Computed values

Formula & Space group & Case & Theory & Remark & Result \\
\hline
Mg$_2$Ta$_3$O$_8$ & No. 12 & at the lattice parameters of Mg$_2$V$_3$O$_8$ & HSE06 & doubtful: a missing or small moment may come from starting with too little spin, or none & theoretical band gap 0.0 eV \\
La$_{12}$GaSi$_5$ & No. 71 & - & r2SCAN & - & elastic constant (C11) 68.3 GPa; elastic constant (C12) 26.5 GPa; elastic constant (C13) 31.7 GPa; elastic constant (C22) 83.0 GPa; elastic constant (C23) 28.0 GPa; elastic constant (C33) 63.8 GPa \\
monoclinic ZrO$_2$ & No. 14 & Cl$_{i}$ & r2SCAN with HSE06 band edges & further charges may be stable & zero phonon line (electron capture at charge 0) 3.32 eV; relaxation energy (electron capture at charge 0) 1.42 eV; mean phonon energy (electron capture at charge 0) 49 meV; lower bound on the Huang Rhys factor (electron capture at charge 0) 28.9; classical barrier to nonradiative capture (electron capture at charge 0) 0.64 eV; emission peak if radiative (electron capture at charge 0) 1.90 eV \\
Nb$_2$WMn & No. 123 & - & r2SCAN & - & sizes of spin moments (with spin-orbit coupling, Mn) 2.85 μB \\